{"compound": "yttrium manganese gallium oxide YMnGaO₅", "space_group": "Pbam", "method": "r2SCAN+U", "elastic constant (C11) [GPa]": 247, "elastic constant (C12) [GPa]": 122, "elastic constant (C13) [GPa]": 124, "elastic constant (C22) [GPa]": 380, "elastic constant (C23) [GPa]": 112, "elastic constant (C33) [GPa]": 387}
{"compound": "strontium zinc germanide SrZnGe₂", "space_group": "Cmcm", "method": "r2SCAN", "elastic constant (C44) [GPa]": 48.5, "elastic constant (C55) [GPa]": 32.2, "elastic constant (C66) [GPa]": 36.2}